1. zinc-blende BAs, +3.6% uniaxial strain along [111], other dimensions held: DFT (PBEsol) lowest optical phonon frequency at Γ (imaginary shown as negative) 643.0 cm^-1
2. hcp Y (P63/mmc), +1% biaxial strain in the (0001) plane: MEAM (force field) lowest optical phonon frequency at Γ (imaginary shown as negative) 98.80 cm^-1
3. Cs2TiCl6 (Fm-3m), +1.6% biaxial strain in the (001) plane: DFT (PBEsol) lowest optical phonon frequency at Γ (imaginary shown as negative) 44.22 cm^-1
4. ordered InP0.5Sb0.5 (P-4m2): PBE+D3 lowest optical phonon frequency at Γ (imaginary shown as negative) 45.96 cm^-1